| Formula | Space group | Theory | Result |
|---|---|---|---|
| ThGdKTe6 | Amm2, orthorhombic | r²SCAN+rVV10 | absolute value of the nuclear quadrupole coupling constant of gadolinium 50.0 MHz; position of the highest-frequency peak in the gadolinium NQR spectrum 26.5 MHz; electric field gradient (EFG) Vzz at thorium nuclei 4.91 ×10²¹ V/m²; ηQ(Th) 0.22; absolute value of the nuclear quadrupole coupling constant of thorium 370 MHz; position of the highest-frequency peak in the thorium NQR spectrum 110 MHz |
| Al4Pt3NiSr2 | P-4m2, tetragonal | r2SCAN | absolute value of the nuclear quadrupole coupling constant of nickel 10.2 MHz; position of the highest-frequency peak in the nickel NQR spectrum 5.09 MHz |
| NiCo2Pa | P4/mmm, tetragonal | r2SCAN | absolute value of the nuclear quadrupole coupling constant of nickel 18.5 MHz; position of the highest-frequency peak in the nickel NQR spectrum 9.27 MHz |
| VRb3O2S2 | Fmm2, orthorhombic | r²SCAN+rVV10 | absolute value of the nuclear quadrupole coupling constant of oxygen 1.22 MHz; position of the highest-frequency peak in the oxygen NQR spectrum 0.346 MHz; electric field gradient (EFG) Vzz at sulfur nuclei -3.47 ×10²¹ V/m²; ηQ(S) 0.95; absolute value of the nuclear quadrupole coupling constant of sulfur 5.83 MHz; position of the highest-frequency peak in the sulfur NQR spectrum 3.33 MHz |
| KHSi2O5 | Pnma, orthorhombic | r2SCAN | absolute value of the nuclear quadrupole coupling constant of hydrogen 0.027 MHz; position of the highest-frequency peak in the hydrogen NQR spectrum 0.023 MHz; electric field gradient (EFG) Vzz at silicon nuclei -2.67 ×10²¹ V/m²; ηQ(Si) 0.04 |
| AuRb4OBr | I4mm, tetragonal | r²SCAN+rVV10 | absolute value of the nuclear quadrupole coupling constant of bromine 19.9 MHz; position of the highest-frequency peak in the bromine NQR spectrum 9.97 MHz |
| CrB-type GaLa | - | r2SCAN | absolute value of the nuclear quadrupole coupling constant of gallium 11.0 MHz; position of the highest-frequency peak in the gallium NQR spectrum 6.06 MHz |
| LiLa2RuO6 | P21/c | r2SCAN | absolute value of the nuclear quadrupole coupling constant of lanthanum 50.8 MHz; position of the highest-frequency peak in the lanthanum NQR spectrum 10.5 MHz; electric field gradient (EFG) Vzz at ruthenium nuclei -0.79 ×10²¹ V/m²; ηQ(Ru) 0.48; absolute value of the nuclear quadrupole coupling constant of ruthenium 8.79 MHz; position of the highest-frequency peak in the ruthenium NQR spectrum 2.53 MHz |
| SrPtCuGe2 | I-4m2 | r2SCAN | absolute value of the nuclear quadrupole coupling constant of copper 4.44 MHz; position of the highest-frequency peak in the copper NQR spectrum 2.22 MHz; electric field gradient (EFG) Vzz at germanium nuclei 7.07 ×10²¹ V/m²; ηQ(Ge) 0.13; absolute value of the nuclear quadrupole coupling constant of germanium 33.5 MHz; position of the highest-frequency peak in the germanium NQR spectrum 5.58 MHz |
| hafnium nitride iodide | R-3m, rhombohedral | r²SCAN+rVV10 | absolute value of the nuclear quadrupole coupling constant of nitrogen 0.705 MHz; position of the highest-frequency peak in the nitrogen NQR spectrum 0.529 MHz; electric field gradient (EFG) Vzz at iodine nuclei 18.3 ×10²¹ V/m²; ηQ(I) 0.00; absolute value of the nuclear quadrupole coupling constant of iodine 304 MHz; position of the highest-frequency peak in the iodine NQR spectrum 91.3 MHz |
| ZrHfSrBaO6 | P21, monoclinic | r2SCAN | absolute value of the nuclear quadrupole coupling constant of strontium 24.7 MHz; position of the highest-frequency peak in the strontium NQR spectrum 4.12 MHz; electric field gradient (EFG) Vzz at hafnium nuclei -1.78 ×10²¹ V/m²; ηQ(Hf) 0.79; absolute value of the nuclear quadrupole coupling constant of hafnium 145 MHz; position of the highest-frequency peak in the hafnium NQR spectrum 29.1 MHz |
| Pd3NiLa2As4 | P-4m2, tetragonal | r2SCAN | absolute value of the nuclear quadrupole coupling constant of nickel 2.02 MHz; position of the highest-frequency peak in the nickel NQR spectrum 1.01 MHz |
| KGdCoO3 | Cmcm | r²SCAN+U | absolute value of the nuclear quadrupole coupling constant of gadolinium 677 MHz; position of the highest-frequency peak in the gadolinium NQR spectrum 371 MHz; electric field gradient (EFG) Vzz at cobalt nuclei 7.18 ×10²¹ V/m²; ηQ(Co) 0.51; absolute value of the nuclear quadrupole coupling constant of cobalt 72.9 MHz; position of the highest-frequency peak in the cobalt NQR spectrum 15.2 MHz |
| WMnZn2O6 | P21/c, monoclinic | r²SCAN+U | absolute value of the nuclear quadrupole coupling constant of manganese 51.3 MHz; position of the highest-frequency peak in the manganese NQR spectrum 14.1 MHz; electric field gradient (EFG) Vzz at tungsten nuclei 26.3 ×10²¹ V/m²; ηQ(W) 0.36 |
| MgCu2K2Cl6 | C2/m, monoclinic | r²SCAN+rVV10 | absolute value of the nuclear quadrupole coupling constant of copper 64.1 MHz; position of the highest-frequency peak in the copper NQR spectrum 32.1 MHz; electric field gradient (EFG) Vzz at magnesium nuclei 0.51 ×10²¹ V/m²; ηQ(Mg) 0.38; absolute value of the nuclear quadrupole coupling constant of magnesium 2.43 MHz; position of the highest-frequency peak in the magnesium NQR spectrum 0.710 MHz |
| Cs2ZnZr2F12·6H2O | P21/c, monoclinic | r2SCAN | absolute value of the nuclear quadrupole coupling constant of zinc 3.91 MHz; position of the highest-frequency peak in the zinc NQR spectrum 1.04 MHz; electric field gradient (EFG) Vzz at zirconium nuclei 5.63 ×10²¹ V/m²; ηQ(Zr) 1; absolute value of the nuclear quadrupole coupling constant of zirconium 24.0 MHz; position of the highest-frequency peak in the zirconium NQR spectrum 6.34 MHz |